Computed values

[r2SCAN+rVV10] Sr2CaS3 [P-3m1], at 300 K: phonon frequency below which 50% of the heat is carried = 69 cm-1, phonon frequency below which 90% of the heat is carried = 159 cm-1
[DFT-r2SCAN] Bi1 Fe1 O6 Pb2 [C2/m, No. 12] (remark: not the ground state): ΔHf = -1.20 eV/atom
[MACE-MPA-0 (machine-learned potential)] Br2 Na1 O4 P3 [Amm2, No. 38]: volume = 15.1 Å³/atom
[Eliashberg theory (on r2SCAN's linear response, with PBEsol's spin-orbit correction)] Hf8 N5 [P-4m2, No. 115]: r2SCAN superconducting coherence length in the clean limit, including any spin-orbit correction = 129 nm, electron–phonon coupling constant times mean square phonon energy (r2SCAN, including any spin–orbit correction) = 628 meV², r2SCAN logarithmically averaged phonon energy ħω_log, with the spin-orbit coupling correction if any = 17.1 meV
[PET-OMAD-S (machine-learned potential)] Lu3 Pt1 Rh2 [P4/mmm, No. 123]: ΔHf = -1.00 eV/atom
[DFT-r2SCAN] Au1 Sc1 Si1 [P21/m, No. 11]: Fermi-level DOS projected onto Sc 3d orbitals (per eV per Sc atom) = 0.27, Fermi-level DOS projected onto Au 5d orbitals (per eV per Au atom) = 0.039, Fermi-level DOS projected onto Si 3p orbitals (per eV per Si atom) = 0.085
[DFT-r2SCAN] Cr2 Sc1 Zn1 [P4/mmm, No. 123]: net spin moment = 0.00 μB/atom
[r2SCAN+rVV10] K4 Pa1 S8 Y3 [R-3m, No. 166]: occupation n_3p per S atom = 4.9, EF-referenced center of mass of the occupied S 3p partial DOS = -4.34 eV
[DFT-r2SCAN] La3 Pb13 Rh4 [Pm-3n, No. 223]: DOS at EF = 0.37 per eV per atom
[DFT-r2SCAN] K2CuCl4·2H2O(1 0 0) [P42/mnm, No. 136], terminated by 2 Cl over 2 H: m_loc of the uppermost Cu sites = 0.65 μB
[DFT-HSE06] Ag1 As1 In2 S2 [Cm, No. 8]: calculated energy gap = 0.87 eV
[r2SCAN+SOC] Hf1 S2 [P21/m, No. 11], electrons in the conduction band: Seebeck coefficient at 300 K and a carrier concentration of 1e+18 cm⁻³ = -434 μV/K, Seebeck coefficient at 300 K and a carrier concentration of 1e+19 cm⁻³ = -241 μV/K, Seebeck coefficient at 300 K and a carrier concentration of 1e+20 cm⁻³ = -85 μV/K, Seebeck coefficient at 300 K and a carrier concentration of 1e+21 cm⁻³ = -53 μV/K
[r2SCAN+rVV10 with HSE06 band edges] P63/mmc Pr(0001) on Fm-3m Rb2PtCl6(110) (remark: this method failed a lab check: a barrier's change between two metals on one substrate; 4f levels left out): φBn = 0.39 eV, φBp = 2.62 eV
[r2SCAN+U] As1 Ni1 O6 Sb1 [P-31c, No. 163], evaluated at temperature T = 600 K: phonon thermal conductivity in the a direction inside one 100 nm grain = 5.1 W/(m·K), b-axis lattice thermal conductivity of a single 100 nm grain = 5.1 W/(m·K), intragrain lattice thermal conductivity along c for a grain size of 100 nm = 3.2 W/(m·K)
[r2SCAN+rVV10 with HSE06 band edges] Fm-3m CaF2(111) contacted by Fm-3m Th(111) (remark: this method failed a lab check: a barrier's change between two metals on one substrate): φBn = 2.48 eV, φBp = 7.01 eV
[r2SCAN with HSE06 band edges] brannerite-type CdV2O6 [C2/m, No. 12], interstitial H atom (H_i): zero-phonon line for hole capture in charge state 0 = 2.44 eV, E_rel (h⁺ capture at q = 0) = 0.76 eV, luminescence band maximum for radiative capture of a hole by the defect with charge 0 = 1.68 eV, FWHM at 300 K of the luminescence from hole capture by a centre of charge 0 = 0.60 eV
[r2SCAN+rVV10] Im-3m Li(110) on Pnnm Ti2Se(100): work of separation per unit area = 1.64 J/m2, smallest cross-interface atomic separation = 2.54 Å, CPD = -0.531 eV
[DFT-PBEsol] Al1 In1 Mg1 Sc1 [Pmmm, No. 47]: volume = 19.8 Å³/atom
[DFT-r2SCAN] V2Rh [C2/m]: DOS at EF = 0.81 per eV per atom
[SevenNet-l3i5 (machine-learned potential)] ordered Nb0.5Ta0.5Ru2 [Amm2, No. 38]: frequency of the highest optical mode at Γ in the computed cell = 209.6 cm-1
[r2SCAN+rVV10 with HSE06 band edges] Ag2CdSnSeS3 [Cm], In on Cd's site: (0/1+) level relative to the valence band maximum = 1.11 eV, (0/1+) level's depth below the conduction band minimum = 0.02 eV
[DFT-HSE06] B2 H12 N2 Si2 [P21/c, No. 14]: calculated lowest direct band-gap energy E_dir = 5.301 eV
[r2SCAN+rVV10] Ba4Te3S [Pmmm]: elastic constant C44 = 12.9 GPa, elastic constant C55 = 36.7 GPa, elastic constant C66 = 12.9 GPa
[DFT-HSE06] S1 Se1 Sn1 [C2, No. 5], neutral Sn on the Se site (Sn_Se), 36-atom cell, μi = μi(pure element) (remark: doubtful: it includes the strain energy of another functional's geometry): defect formation enthalpy ΔHf = 1.28 eV